Calculated properties

## MgMoO₄ (space group I4₁/a)
PBEsol results
unit cell volume (24 atoms): 259.6 Å³

## LuCoSi (space group P4/nmm)
PET-OMat-S (machine-learned potential) results
unit cell volume (6 atoms): 98.92 Å³
volume per atom: 16.49 Å³

## TiBr4 (space group Pa-3)
MACE-MPA-0 (a learned potential that was trained on PBE), at its own relaxed structure and not DFT's results
unit cell volume: 2042 Å³
number of atoms in the cell: 40

## Cd₃SSe₂ (space group I-4m2)
PBE results
unit cell volume: 344.9 Å³
number of atoms in the cell: 12

## MgGeNSb (space group P3m1)
MACE-MPA-0 (machine-learned potential) results
unit cell volume (4 atoms): 84.81 Å³

## PdCu₄As (space group F-43m)
PET-OMAD-S (machine-learned potential) results
unit cell volume (Z = 4): 312.0 Å³

## CdTlN₃O₆ (space group R3)
r2SCAN results
unit cell volume (hexagonal axes, 33 atoms): 459.5 Å³

## rock-salt NaH
LDA results
unit cell volume (Z = 4): 103.3 Å³

## γ-CuBr (space group F-43m)
PBEsol results
unit cell volume (8 atoms): 174.6 Å³

## CrCo2 (space group Cmcm)
MEAM (force field) results
unit cell volume (Z = 4): 133.9 Å³
volume per atom: 11.16 Å³

## Ga (space group R-3m)
PBEsol results
unit cell volume (hexagonal axes): 790.7 Å³
number of atoms in the cell: 36

## MgGaRhO4 (space group P4122)
r2SCAN results
unit cell volume: 300.7 Å³
number of formula units Z: 4

## SnSi₃Ge₄ (space group P-4m2)
GFN1-xTB (tight binding) results
unit cell volume: 193.5 Å³
number of formula units Z: 1

## RbK2Ba2Bi3 (space group I-42m)
r²SCAN+rVV10 results
unit cell volume (32 atoms): 1393 Å³
volume per atom: 43.53 Å³

## Rb₂Au₆SnGe (space group R3m)
r2SCAN results
unit cell volume (hexagonal axes): 788.9 Å³
number of formula units Z: 3

## NaBaSrO₆I (space group F-43m)
HSEsol results
unit cell volume (40 atoms): 541.3 Å³
volume per atom: 13.53 Å³

## HgCd₂ (space group I4/mmm)
r²SCAN+rVV10 results
unit cell volume: 132.5 Å³
number of formula units Z: 2

## LiBeN (space group P21/c)
r2SCAN results
unit cell volume: 100.8 Å³
number of atoms in the cell: 12

## TeSe₅ (space group P1)
PET-OMAD-S (machine-learned potential) results
remark: doubtful: it relaxed to a cell whose proportions differ from the given one's by over 8%
unit cell volume (Z = 1): 150.9 Å³
volume per atom: 25.15 Å³

## Cs2RbNbSe3Te (space group Cm)
vdW-DF3-opt2 results
unit cell volume (16 atoms): 622.0 Å³

## HfNbSnC (space group P-3m1)
PBEsol results
unit cell volume (8 atoms): 129.9 Å³

## Zr₄W (space group I4/m)
HSEsol results
unit cell volume: 211.5 Å³
number of atoms in the cell: 10

## Cd₂SnGeAs₄ (space group I-42m)
PET-MAD-S 1.6 (machine-learned potential) results
unit cell volume: 429.1 Å³
number of formula units Z: 2

## Ti4MnPd3 (space group P4/mmm)
PET-OMat-S (machine-learned potential) results
unit cell volume: 121.1 Å³
number of atoms in the cell: 8
volume per atom: 15.14 Å³

## RbTl₂PuI₆ (space group R3)
r²SCAN+rVV10 results
unit cell volume (hexagonal axes, Z = 3): 1423 Å³

## NbAl3 (space group P4/mmm)
r2SCAN results
unit cell volume: 65.60 Å³
number of formula units Z: 1
volume per atom: 16.40 Å³

## TaWGe₄ (space group P4/mmm)
PBEsol results
unit cell volume: 92.16 Å³
number of atoms in the cell: 6

## Pb2In2S3Po2 (space group P-3m1)
LDA results
unit cell volume: 240.5 Å³
number of formula units Z: 1
volume per atom: 26.72 Å³

## Heusler YCu₂In
LDA+U results
unit cell volume: 269.5 Å³
number of atoms in the cell: 16
volume per atom: 16.84 Å³

## Sr2CrMoO6 (space group C2/m)
r²SCAN+U results
unit cell volume (Z = 2): 241.0 Å³

## rutile SnO₂ (space group P4₂/mnm)
LDA results
unit cell volume (Z = 2): 70.46 Å³

## SrCo₂F₆ (space group P-31m)
r²SCAN+U results
unit cell volume (9 atoms): 129.1 Å³
volume per atom: 14.34 Å³